Hg defect in 3e16 cm⁻³ doped Ga$_{21}$In$_{15}$N$_{36}$ of thickness 400 nm | VASP (PBE+U) | open-circuit potential: 1.48 V